Formula	Space group	Method	Result
CrB-type PrNi	-	DFT-PBEsol	conventional cell volume (8 atoms) 171.1 Å³
bcc Fe	-	DFT-PBE	volume of the unit cell (2 atoms) 22.76 Å³
hexagonal ReB2	P6_3/mmc	DFT-r2SCAN	unit cell volume 54.48 Å³; number of atoms in the cell 6
Al1 As3 In3 P1	Cm	r²SCAN+D3(BJ)-ATM	cell volume V 415.6 Å³; number of formula units Z 2; volume per atom 25.98 Å³
Ba2 Cu1 O6 U1	I4/m	r²SCAN+U	cell volume 297.6 Å³; number of atoms in the cell 20
Hf3 O2 Sb4 Zr1	Amm2	DFT-r2SCAN	volume of the conventional unit cell 661.3 Å³; number of formula units Z 2
Ca2Pd4SiGeAs2	Amm2	DFT-HSE06	cell volume V (20 atoms) 368.2 Å³; volume per atom 18.41 Å³
C3 Si5	P3m1	DFT-PBEsol	volume of the conventional unit cell (Z = 1) 98.83 Å³
Ca1 Eu1 Si6 Sr8	I4/m	PBE+U	cell volume 1015 Å³; number of atoms in the cell 32
Ca1 Co5 Mn2	P-3m1	DFT-r2SCAN	unit cell volume 879.2 Å³; number of atoms in the cell 56
ordered Ge0.5Si0.5O2	C2	DFT-PBE	unit cell volume 387.0 Å³; number of atoms in the cell 24; volume per atom 16.12 Å³
As2 Ba1 O6 Sr1	Cm	DFT-PBEsol	volume of the unit cell 288.4 Å³; number of formula units Z 2
Eu1 F6 Fr3	R-3m	DFT-r2SCAN	unit-cell volume (hexagonal axes) 817.2 Å³; number of atoms in the cell 30
HoNi2Si2	I4/mmm	DFT-r2SCAN	conventional cell volume (Z = 2) 146.0 Å³
Ag2 Cd1 S2 Se2 Si1	P1	DFT-PBEsol	unit-cell volume (Z = 1) 185.2 Å³
AuCu3-type YIn3	Pm-3m	DFT-r2SCAN	cell volume V (4 atoms) 98.33 Å³; volume per atom 24.58 Å³
Ru1 Sn2	P4_2/mnm	PET-MAD-S 1.6+D3(BJ) (machine-learned potential)	volume of the conventional unit cell 139.9 Å³; number of atoms in the cell 6
Au1 In1 N2 Ti4	P-6m2	optB88-vdW	unit cell volume 111.8 Å³; number of formula units Z 1
B2 Co1 Fe2	Immm	DFT-r2SCAN	volume of the unit cell (Z = 2) 86.80 Å³
Be2 Co1 Mn1 Ni2	P4mm	DFT-r2SCAN	conventional cell volume (6 atoms) 58.26 Å³
Ag1 Au2 Bi3 In2	C222	DFT-HSE06	unit cell volume (Z = 2) 389.6 Å³
cubic BAs	F-43m	DFT-PBEsol	cell volume (Z = 4) 108.4 Å³
As1 K1 Rb2	P6_3/mmc	MACE-MPA-0 (machine-learned potential)	cell volume (8 atoms) 331.3 Å³
Cs1 La1 O2	P6_3/mmc	MACE-MPA-0 (machine-learned potential)	unit cell volume (Z = 2) 173.2 Å³
C5FeO5	C2/c	r²SCAN+rVV10	unit cell volume 647.6 Å³; number of formula units Z 4
Nb1 O5 Ta1	Cm	r²SCAN+D4	volume of the conventional unit cell (14 atoms) 193.9 Å³
ZrTi2Ni3As	Cmcm	DFT-r2SCAN	cell volume V 414.1 Å³; number of atoms in the cell 28
As2 Gd1 Li3	P-3m1	DFT-HSE06	cell volume V 106.1 Å³; number of atoms in the cell 6
BiAs3Se2Te4	Imm2	DFT-PBEsol	conventional cell volume (Z = 2) 521.2 Å³
ordered Hg0.8Cd0.2Te	I-4m2	DFT-PBEsol	unit cell volume 691.2 Å³; number of atoms in the cell 20
Co4 Ti5 W1	P4/mmm	EAM (force field)	unit cell volume (Z = 1) 147.8 Å³
1T-TaSe2	-	PBE+D3(BJ)	volume of the conventional unit cell 62.73 Å³; number of atoms in the cell 3